Simulation summary

With PBEsol on HSE06 bands with spin–orbit coupling, we obtain for hole carriers in cubic GaAs a highest phonon energy ħω_max of 35 meV.
Calculations on pyrochlore Mn2Tl2O7 with r²SCAN+U (remark: may be too low, without LO-TO splitting) yield a highest lattice vibrational frequency of 725 1/cm.
Calculations on In2AgSbO6 in R3, #146 with r²SCAN yield an electronic dielectric constant of 4.66, an ionic permittivity of 6.84, an index of refraction (n) of 2.16, an optical birefringence of 0.081, a sub-gap reflectivity R of 0.135 and an electronic contribution to the polarizability of 17.1 Å³ per formula unit.
Calculations on Zn5Cd2S4Se3 in R3m, #160 with PET-OMAD-S (machine-learned potential) yield a mean atomic volume of 22.1 A^3/atom.